First-principles data

compound & space group & method & remark & result \\
\hline
La4 N1 S3 & Cmmm & DFT-r2SCAN & - & formation energy relative to the convex hull 35 meV/atom; atomisation energy per atom 5.85 eV atom⁻¹; N(E$_F$) 0.43 per eV per atom; bare Sommerfeld coefficient 8.16 mJ/(mol K²); calculated density 5.80 g cm⁻³ \\
Cu5 Pd2 Pt2 & P$\bar{1}$ & DFT-r2SCAN & - & formation energy relative to the convex hull 27 meV/atom; atomisation energy per atom 4.46 eV atom⁻¹; N(E$_F$) 0.41 per eV per atom; bare Sommerfeld coefficient 8.73 mJ/(mol K²); calculated density 12.84 g cm⁻³; formation energy E$_f$ calculated with spin–orbit coupling (SOC) -0.117 eV atom⁻¹ \\
PdAl2 & I4/mmm & DFT-r2SCAN & - & formation energy relative to the convex hull 83 meV/atom; atomisation energy per atom 4.35 eV atom⁻¹; N(E$_F$) 0.21 per eV per atom; bare Sommerfeld coefficient 1.47 mJ/(mol K²); calculated density 5.95 g cm⁻³ \\
La4GeBi2 & I-42d & r²SCAN+rVV10 & - & formation energy relative to the convex hull 20 meV/atom; atomisation energy per atom 4.80 eV atom⁻¹; N(E$_F$) 0.65 per eV per atom; bare Sommerfeld coefficient 10.71 mJ/(mol K²); calculated density 7.63 g cm⁻³; formation energy E$_f$ calculated with spin–orbit coupling (SOC) -1.067 eV atom⁻¹ \\
Au1 Pd3 Ti2 & P4mm & DFT-r2SCAN & - & formation energy relative to the convex hull 0.0 meV/atom; atomisation energy per atom 4.83 eV atom⁻¹; N(E$_F$) 0.35 per eV per atom; bare Sommerfeld coefficient 4.98 mJ/(mol K²); calculated density 10.86 g cm⁻³; formation energy E$_f$ calculated with spin–orbit coupling (SOC) -0.653 eV atom⁻¹ \\
Ge2 Pd8 Se1 & C2/m & DFT-r2SCAN & - & formation energy relative to the convex hull 25 meV/atom; atomisation energy per atom 4.29 eV atom⁻¹; N(E$_F$) 0.33 per eV per atom; bare Sommerfeld coefficient 8.5 mJ/(mol K²); calculated density 10.5 g cm⁻³ \\
Nb6 Pd1 V1 & I4/mmm & DFT-r2SCAN & - & formation energy relative to the convex hull 76 meV/atom; atomisation energy per atom 5.96 eV atom⁻¹; N(E$_F$) 0.87 per eV per atom; bare Sommerfeld coefficient 16.48 mJ/(mol K²); calculated density 8.65 g cm⁻³ \\
Cu3 Mg1 Y2 & P$\bar{3}$m1 & DFT-r2SCAN & - & formation energy relative to the convex hull 54 meV/atom; atomisation energy per atom 3.78 eV atom⁻¹; N(E$_F$) 0.63 per eV per atom; bare Sommerfeld coefficient 8.88 mJ/(mol K²); calculated density 5.70 g cm⁻³ \\
Hf3Se & Cmcm & DFT-r2SCAN & - & formation energy relative to the convex hull 64 meV/atom; atomisation energy per atom 6.04 eV atom⁻¹; N(E$_F$) 0.55 per eV per atom; bare Sommerfeld coefficient 5.16 mJ/(mol K²); calculated density 12.76 g cm⁻³; formation energy E$_f$ calculated with spin–orbit coupling (SOC) -0.635 eV atom⁻¹ \\
Ag4 Ca1 In2 Mg1 & R$\bar{3}$m & DFT-r2SCAN & - & formation energy relative to the convex hull 62 meV/atom; atomisation energy per atom 2.73 eV atom⁻¹; N(E$_F$) 0.34 per eV per atom; bare Sommerfeld coefficient 6.40 mJ/(mol K²); calculated density 7.44 g cm⁻³ \\
Al2 Co1 Ir2 Ni1 Zr2 & P$\bar{4}$m2 & DFT-r2SCAN & - & formation energy relative to the convex hull 16 meV/atom; atomisation energy per atom 6.08 eV atom⁻¹; N(E$_F$) 0.43 per eV per atom; bare Sommerfeld coefficient 8.08 mJ/(mol K²); calculated density 10.13 g cm⁻³; atomization energy per atom with SOC 5.85 eV atom⁻¹ \\
Au3 Ga8 Y3 & C2/m & DFT-r2SCAN & - & formation energy relative to the convex hull 33 meV/atom; atomisation energy per atom 3.85 eV atom⁻¹; N(E$_F$) 0.37 per eV per atom; bare Sommerfeld coefficient 12.2 mJ/(mol K²); calculated density 8.85 g cm⁻³; formation energy E$_f$ calculated with spin–orbit coupling (SOC) -0.629 eV atom⁻¹ \\
Au1 Ca1 La1 Sn1 & F$\bar{4}$3m & DFT-r2SCAN & - & formation energy relative to the convex hull 37 meV/atom; atomisation energy per atom 4.03 eV atom⁻¹; N(E$_F$) 0.14 per eV per atom; bare Sommerfeld coefficient 1.32 mJ/(mol K²); calculated density 7.38 g cm⁻³; formation energy E$_f$ calculated with spin–orbit coupling (SOC) -0.856 eV atom⁻¹ \\
Sr2ScGeSe5 & Cmc21 & r²SCAN+rVV10 & - & formation energy relative to the convex hull 58 meV/atom; atomisation energy per atom 4.51 eV atom⁻¹; N(E$_F$) 0.06 per eV per atom; bare Sommerfeld coefficient 1.17 mJ/(mol K²); calculated density 4.86 g cm⁻³ \\
Ge5 Ir3 Tb2 & Ibam & DFT-r2SCAN & 4f levels left out & formation energy relative to the convex hull 0.0 meV/atom; N(E$_F$) 0.34 per eV per atom; bare Sommerfeld coefficient 8.0 mJ/(mol K²); calculated density 11.64 g cm⁻³; formation energy E$_f$ calculated with spin–orbit coupling (SOC) -0.789 eV atom⁻¹ \\
As4 Ni1 Pd3 Ti1 Zr2 & Pm & DFT-r2SCAN & - & formation energy relative to the convex hull 19 meV/atom; atomisation energy per atom 4.90 eV atom⁻¹; N(E$_F$) 0.11 per eV per atom; bare Sommerfeld coefficient 2.9 mJ/(mol K²); calculated density 7.99 g cm⁻³ \\